{"formula": "Bi2Te3 (bismuth telluride)", "sg": "R3m", "xc": "r2SCAN+rVV10", "vibrational entropy at 50 K [J/(mol K)]": 57.0, "vibrational entropy at 100 K [J/(mol K)]": 124.0, "vibrational entropy at 200 K [J/(mol K)]": 205.0, "vibrational entropy at 298 K [J/(mol K)]": 253.5, "vibrational entropy at 600 K [J/(mol K)]": 340.0, "vibrational entropy at 1000 K [J/(mol K)]": 403.5, "experimental value": "Bi2Te3 (rhombohedral, R-3m): standard entropy = 62.4 cal/(mol K) (298 K)"}
{"formula": "Fe3Rh4Ge (iron rhodium germanide)", "sg": "P4/mmm", "xc": "r²SCAN", "energy above hull (E_hull) [meV/atom]": 20, "E_coh per atom [eV/atom]": 5.26, "density of states at the Fermi level [per eV per atom]": 0.37, "unrenormalized Sommerfeld coefficient γ0 [mJ/(mol K²)]": 6.88, "D_calc [g/cm³]": 10.15}